Computed values

In2PSb (No. 166) was studied in DFT (PBEsol), where its unit-cell volume (hexagonal axes, 12 atoms) equals 285.5 Å³ and its volume per atom equals 23.79 Å³.
Within r2SCAN meta-GGA, CsAsSe2 (No. 14) is found to have a unit cell volume (Z = 4) of 551.7 Å³.
Within r2SCAN meta-GGA, sodium cerium oxide (Na2CeO3) (No. 12) is found to have a volume of the unit cell of 341.5 Å³ and a number of formula units Z of 4.
Within r2SCAN meta-GGA, intermetallic Re2Rh (No. 63) is found to have a cell volume of 171.2 Å³ and a number of atoms in the cell of 12.
Within PET-OMat-S (machine-learned potential), SrFeAlSe4 (P4/nbm) is found to have a volume of the unit cell (14 atoms) of 384.7 Å³.
terbium iridium nickel germanide (Tb4IrNi6Ge6) (No. 229) was studied in DFT (PBE), where its unit-cell volume equals 553.9 Å³ and its number of atoms in the cell equals 34.
body-centered cubic Au was studied in AM05, where its volume of the unit cell equals 34.35 Å³, its number of atoms in the cell equals 2 and its volume per atom equals 17.18 Å³.
gamma-TiAl (No. 123) was studied in r2SCAN meta-GGA, where its unit cell volume equals 32.18 Å³ and its number of formula units Z equals 1.
calcium zinc oxide (CaZnO2) (No. 63) was studied in DFT (PBEsol), where its volume of the unit cell equals 195.2 Å³, its number of atoms in the cell equals 16 and its volume per atom equals 12.20 Å³.
chalcopyrite-type ZnSiP2 was studied in HSE06 hybrid DFT, where its cell volume V equals 304.6 Å³ and its number of formula units Z equals 4.
manganese zinc tin nitride (Mn6ZnSnN2) (No. 123) was studied in r2SCAN meta-GGA (remark: doubtful), where its unit cell volume (10 atoms) equals 130.6 Å³ and its volume per atom equals 13.06 Å³.
PdBrCl (No. 4) was studied in r²SCAN+rVV10, where its unit cell volume (6 atoms) equals 141.3 Å³.
SnSe2 (Ibam) was studied in vdW-DF-cx, where its cell volume V equals 387.3 Å³ and its number of formula units Z equals 4.
cesium magnesium iodide (Cs2MgI4) (No. 139) was studied in vdW-DF2, where its unit cell volume (14 atoms) equals 688.5 Å³ and its volume per atom equals 49.18 Å³.
Mo3ReS6Se2 (No. 8) was studied in rVV10, where its unit-cell volume (Z = 2) equals 459.9 Å³.
Within r2SCAN meta-GGA, Ta3Ir2PdGaAl2 (No. 38) is found to have a cell volume (18 atoms) of 281.1 Å³.
Ti2GeSi3 (C2) was studied in DFT (PBE), where its cell volume equals 176.3 Å³, its number of formula units Z equals 2 and its volume per atom equals 14.69 Å³.
Within r2SCAN meta-GGA, ZnGaGeN3 (No. 21) is found to have a unit cell volume (Z = 4) of 271.4 Å³ and a volume per atom of 11.31 Å³.
LaPtSi3 (Fmm2) was studied in DFT-LDA, where its cell volume V equals 355.3 Å³ and its number of formula units Z equals 4.
intermetallic YOs2 (No. 227) was studied in DFT (PBEsol), where its cell volume V (24 atoms) equals 421.9 Å³.
Within r²SCAN+rVV10, AgPbH2Cl8 (No. 2) is found to have a conventional cell volume (12 atoms) of 289.6 Å³.
cesium lithium gallium selenide (Cs2Li3GaSe4) (No. 72) was studied in r²SCAN+rVV10, where its volume of the unit cell equals 1043 Å³ and its number of atoms in the cell equals 40.
CdZn5S4Se2 (No. 156) was studied in r²SCAN+D4, where its unit cell volume (Z = 1) equals 254.8 Å³ and its volume per atom equals 21.23 Å³.
intermetallic Au2HfAl (No. 225) was studied in LAK, where its cell volume V (16 atoms) equals 293.0 Å³ and its volume per atom equals 18.31 Å³.
pyrite-type MgTe2 was studied in LAK, where its volume of the unit cell (12 atoms) equals 371.0 Å³.
gadolinium silver sulfide (GdAgS2) (No. 160) was studied in MACE-MPA-0 (machine-learned potential), where its cell volume (hexagonal axes, Z = 3) equals 319.4 Å³.
Within r²SCAN+rVV10, manganese cobalt silicide (Mn3Co2Si3) (No. 193) is found to have a unit cell volume (Z = 2) of 188.5 Å³.
BeCdSe2 (Pna21) was studied in PET-OMat-S (machine-learned potential), where its unit-cell volume equals 363.5 Å³ and its number of atoms in the cell equals 16.
SiGe (No. 186) was studied in DFT (PBE), where its unit cell volume equals 264.8 Å³ and its number of atoms in the cell equals 12.
Within r2SCAN meta-GGA, calcium scandium fluoride (CaSc2F8) (No. 121) is found to have a conventional cell volume (Z = 2) of 288.6 Å³ and a volume per atom of 13.12 Å³.
Within DFT (PBEsol), yttrium ruthenium zinc carbide (YRu2Zn2C) (No. 123) is found to have a unit cell volume of 88.12 Å³, a number of atoms in the cell of 6 and a volume per atom of 14.69 Å³.
CuAgSiSe3 (P21) was studied in DFT (PBEsol), where its unit-cell volume (Z = 2) equals 264.1 Å³.